* MgRuF6 (R-3, rhombohedral): DFT-r2SCAN (remark: the magnetic order is undecided) net moment 0.00 μB/formula unit
* LaAgSi (P-6m2, hexagonal): DFT-r2SCAN net moment 0.00 μB/formula unit
* Tc2AlSi (Fm-3m, cubic): DFT-r2SCAN net moment 0.00 μB/formula unit
* Cs2Ag2VTe4 (C222, orthorhombic): r2SCAN+rVV10 net moment 1.00 μB/formula unit
* Sc2CoNbO6 (C2/m, monoclinic): optB88-vdW (remark: another spin order may be lower) net moment 2.02 μB/formula unit
* Tl4MnIn3S8 (R-3m, rhombohedral): DFT-r2SCAN net moment 4.09 μB/formula unit
* LiSrMn2F11 (I4/mcm): PBE+U (remark: another spin order may be lower) net moment 6.0 μB/formula unit
* LaVNO (P4/mmm, tetragonal): WC net moment 0.00 μB/formula unit
* BaNb4V2O16 (Amm2): PBE+U net moment 0.00 μB/formula unit
* CaTiVCo2Sb3 (P3m1, trigonal): DFT-r2SCAN net moment 0.00 μB/formula unit
* LuTe2 (P4/nmm, tetragonal): r2SCAN+rVV10 net moment 0.00 μB/formula unit
* Ti2V2BeC4 (P3m1, trigonal): DFT (LDA) net moment 0.00 μB/formula unit
* ThPb (Fm-3m, cubic): DFT-PBE net moment 0.00 μB/formula unit
* KBaTe4 (I422): DFT-r2SCAN net moment 0.00 μB/formula unit
* Sr2CaRuO6 (I4/m, tetragonal): PBEsol+SOC (remark: other calculations of this phase find no net moment) net moment 1.95 μB/formula unit
* Cu3TiNb3O11 (R-3c, rhombohedral): r2SCAN+U net moment 0.00 μB/formula unit
* La3YSe6 (R-3c, rhombohedral): r2SCAN+rVV10 net moment 0.00 μB/formula unit
* NaMgGa4 (P-6m2): DFT-r2SCAN net moment 0.00 μB/formula unit
* TiNbO4 (Pca2_1, orthorhombic): DFT-PBEsol (remark: another spin order may be lower) net moment 0.64 μB/formula unit
* PtAs (P6_3/mmc, hexagonal): DFT-r2SCAN net moment 0.00 μB/formula unit
* Zn3Al2S6 (R3): DFT-r2SCAN net moment 0.00 μB/formula unit
* Sr2CuSbO6 (Fm-3m, cubic): PBE+U net moment 0.00 μB/formula unit
* Cu2MnIn (Fm-3m): vdW-DF2 net moment 3.74 μB/formula unit
* Ti9ZnBi2 (P4/mmm, tetragonal): DFT-r2SCAN net moment 0.00 μB/formula unit